Computed values

- In$_2$CoIr [P4/mmm]: TASK DOS within ~0.2 eV of E$_F$ 0.349 states/eV per atom, avg. Fermi velocity v$_F$ 5.441 10⁵ m/s, spin polarisation near the Fermi level -23.35 %, largest on-site spin moment 1.260 μ_B
- CuHfSi$_2$ [P4/nmm], biaxial ε$_∥$ = -2.4%, (001) plane: optB88-vdW DOS within ~0.2 eV of E$_F$ 0.351 states/eV per atom